Computed values

According to PET-OMat-S (machine-learned potential), tetragonal ruthenium nickel germanide RuNiGe2 [P4/mmm] has a unit cell volume (4 atoms) of 54.18 Å³.
According to DFT-r2SCAN, rocksalt YN has a cell volume (Z = 4) of 117.4 Å³.
According to DFT-PBEsol, rocksalt NaCl [Fm-3m] has a volume of the conventional unit cell of 175.1 Å³ and a number of atoms in the cell of 8.
At the SevenNet-0 (machine-learned potential) level, delta-WN [P-6m2] shows a unit cell volume of 20.80 Å³, a number of formula units Z of 1 and a volume per atom of 10.40 Å³.
At the vdW-DF level, rhombohedral sodium potassium hydride NaKH2 [R3m] shows a volume of the conventional unit cell (hexagonal axes) of 232.5 Å³, a number of formula units Z of 3 and a volume per atom of 19.38 Å³.
At the SevenNet-0 (machine-learned potential) level, Ta2NbRu [Fm-3m] shows a volume of the conventional unit cell (16 atoms) of 270.8 Å³ and a volume per atom of 16.93 Å³.
At the rVV10 level, monoclinic magnesium copper chloride MgCu2Cl6 [C2/m] shows a volume of the unit cell (Z = 2) of 383.5 Å³.
At the PET-OMat-S (machine-learned potential) level, GdRu2Ge2 [I4/mmm] shows a cell volume of 182.4 Å³ and a number of formula units Z of 2.
According to PET-OMAD-S (machine-learned potential), Al4C2TeSe [R3m] has a unit-cell volume (hexagonal axes) of 853.8 Å³, a number of atoms in the cell of 48 and a volume per atom of 17.79 Å³.
At the DFT-PBEsol level, CdHgTe2 [P-4m2] shows a unit cell volume of 136.8 Å³ and a number of atoms in the cell of 4.
At the r²SCAN-L level, tetragonal Mg4RhZn intermetallic [I422] shows a unit cell volume (12 atoms) of 220.3 Å³ and a volume per atom of 18.36 Å³.
At the DFT-HSE06 level, åkermanite (MgCa2Si2O7) shows a unit cell volume (24 atoms) of 307.2 Å³.
According to PET-OMat-S (machine-learned potential), tetragonal Mg4Pd5Au intermetallic [P4/mmm] has a cell volume V of 162.8 Å³ and a number of atoms in the cell of 10.
According to AM05, ZnPbF6 [R-3] has a unit cell volume (hexagonal axes) of 336.9 Å³, a number of formula units Z of 3 and a volume per atom of 14.04 Å³.
According to MS-PBEl, rhombohedral niobium gallium carbide Nb2GaC [R-3m] has a unit cell volume (hexagonal axes, Z = 3) of 174.7 Å³.
According to r²SCAN+rVV10, tetragonal Ba2SeCl2 [I4/mmm] has a volume of the unit cell of 286.8 Å³ and a number of atoms in the cell of 10.